First-principles data

According to DFT-r2SCAN, Cu2MnI4 (Fmm2) has a unit cell volume (28 atoms) of 901.2 Å³ and a volume per atom of 32.19 Å³.
At the DFT-PBEsol level, orthorhombic Au<sub>4</sub>AgGa (Cmmm) shows a cell volume V (Z = 2) of 200.5 Å³.
At the HISS+SOC level, triclinic CuHg<sub>2</sub>GaTe<sub>2</sub>SeS (P1) shows a unit cell volume (Z = 1) of 214.6 Å³ and a volume per atom of 26.82 Å³.
At the DFT-r2SCAN level, tetragonal PdFeOTe (P4/nmm) (remark: doubtful: it relaxed to a cell whose proportions differ from the given one's by over 8%) shows a volume of the conventional unit cell (Z = 2) of 137.0 Å³.
According to MACE-MPA-0 (machine-learned potential), tetragonal SrAl<sub>2</sub>ZrO<sub>6</sub> (P4/mmm) has a unit cell volume of 103.2 Å³ and a number of formula units Z of 1.
According to r²SCAN+rVV10, triclinic CuIn<sub>2</sub>Se<sub>3</sub>S (P1) has a cell volume V of 174.9 Å³, a number of formula units Z of 1 and a volume per atom of 24.98 Å³.
At the DFT-HSE06 level, tetragonal YVS<sub>4</sub> (I4<sub>1</sub>/a) shows a unit cell volume (Z = 4) of 517.3 Å³.
According to revPBE+D3(BJ), rutile ZnF2 (P42/mnm) has a unit cell volume (Z = 2) of 72.85 Å³.